Simulation summary

When Cu1 Mg2 O6 W1 (P2₁/c, #14) is calculated with DFT-r2SCAN, the elastic constant C44 is 72.1 GPa, the elastic constant C55 is 79.8 GPa, the elastic constant C66 is 79.8 GPa, the elastic constant C15 is -23.6 GPa, the elastic constant C25 is -6.8 GPa and the elastic constant C35 is 5.2 GPa.

When Bi1 F8 Pd2 (C2/m, #12) is calculated with r²SCAN+rVV10, the elastic constant C46 is 3.5 GPa.

When VSb3(PO4)6 (R3) is calculated with r²SCAN+U, the elastic constant C15 is 3.5 GPa.

When TiRh5Zn4 (P4/mmm) is calculated with DFT-r2SCAN, the elastic constant C11 is 280 GPa, the elastic constant C12 is 165 GPa, the elastic constant C13 is 154 GPa, the elastic constant C33 is 282 GPa, the elastic constant C44 is 97.7 GPa and the elastic constant C66 is 113 GPa.